First-principles data

formula	space group	system	functional	remark	surface energy [J/m2]
Li$_{3}$Au$_{5}$S$_{4}$	No. 166	(40$\bar{4}$1) slab	r2SCAN meta-GGA	-	0.42
epsilon-Ag$_{3}$Sn	No. 59	(100) slab	r2SCAN meta-GGA	-	0.71
TcRu$_{3}$	No. 51	(201) slab	r2SCAN meta-GGA	-	3.04
SrSb$_{3}$	No. 12	(201) slab	r2SCAN meta-GGA	-	0.44
TaZn2Ga	P4/mmm	(001) surface	r2SCAN meta-GGA	-	1.80
DyNi2Ge2	I4/mmm	(100) surface, 8.1 Å film	r2SCAN meta-GGA	-	1.44
Fe6Ga	C2/m	(111) surface	r2SCAN meta-GGA	-	2.46
LaRhGa	No. 129	(100) slab, film thickness 10.7 Å	HSE06 hybrid DFT	doubtful: it includes the strain energy of another functional's geometry	1.06